DFT results

Q: What does HSE06 hybrid DFT give for SmCuO₂ in R3̄m?
A: The theoretical E_g is 0.00 eV.